DFT results

| formula | space group | case | theory | bulk modulus B [GPa] |
|---|---|---|---|---|
| trigonal ordered Ta0.5Nb0.5S0.5Se1.5 | P-3m1 | at 8 gigapascals | rVV10 | 97 |
| orthorhombic Y2CuTe | Cmcm | - | PET-OMat-S (machine-learned potential) | 62 |
| tetragonal Sr2Ca4Sb3F2 | I4/mmm | - | r2SCAN+rVV10 | 47 |
| V6MnNi | Pm-3 | - | DFT (r2SCAN) | 181 |
| YAu2Ga3 | C2/m | - | DFT (r2SCAN) | 96 |
| hexagonal La3NiAl3Ge2 | P-62m | - | DFT (r2SCAN) | 74 |
| tetragonal Rh2AgZn9 | P4/mmm | - | DFT (r2SCAN) | 130 |
| rhombohedral Zn3Al2Te6 | R3 | - | r2SCAN+rVV10 | 39 |
| cubic CuNiCo4Se8 | F-43m | - | DFT (r2SCAN) | 105 |